| crystal | space group | case | theory | result |
|---|---|---|---|---|
| ordered Mg0.875Zn0.125O | Fm-3m | temperature: 300 | r2SCAN | phonon thermal conductivity along the c axis at 300 K from r2SCAN Boltzmann transport calculations 21.31 W/(m K) |
| MgTiAu4 intermetallic | P4/mmm | (110) surface plane, 7.2 Å thick layer | HSE06 | calculated bandgap 0.00 eV |
| Y2Ga2Sb | R-3m | no spin | r2SCAN | density ρ 5.98 g/cm^3; cohesive energy per atom 4.27 eV atom⁻¹; DOS at the Fermi level 0.347 per eV per atom |
| InGa2Al3As4Bi2 | Cm | - | MACE-MPA-0 (machine-learned potential) | K_0 49 GPa |
| Na2LaBiS4 (sodium lanthanum bismuth sulfide) | P2/m | ε_[100] = +1.5%, uniaxial | r2SCAN | volume per atom 24.9 Å^3/atom |
| PbHCl3 | P-1 | - | r2SCAN+rVV10 | E_hull 68 meV per atom; cohesive energy per atom 2.94 eV atom⁻¹; density ρ 4.03 g/cm^3; SOC-corrected formation energy -1.004 eV atom⁻¹ |
| Ta2Nb3W2 intermetallic | C2/m | - | r2SCAN | Re ε_r at 633 nm wavelength -1.6; imaginary relative permittivity (2nk) at 633 nm 21 |
| Cu2Si2AsP3 | C2 | - | r2SCAN | imaginary part of the dielectric constant due to interband transitions at 3 eV 6.2; imaginary part of the dielectric constant due to interband transitions at 5 eV 9.7 |